BiInSnGeTe6 (No. 147), temperature: 900, bands: hse06, carriers: electrons, doping: 19
functional: phonons at Γ and the response to a field (r²SCAN+rVV10)
static permittivity, as AMSET was given it: 24.6
polar phonon's effective energy: 15 meV